Simulation summary

When In$_2$Ge$_3$N$_4$ [P2$_1$/m] is calculated with r2SCAN, the theoretical density is 5.77 g cm⁻³, the decomposition energy ΔE$_d$ (compound minus competing phases) is 134 meV/atom, the cohesive energy of the solid is 3.95 eV atom⁻¹ and the density of states at the Fermi level is 0.09 per eV per atom.
We ran HSE06 on AgC$_3$ON$_3$ [Pbca] and found that its calculated min. direct gap is 3.02 eV and its calculated E$_{gap}$ with SO coupling is 2.99 eV.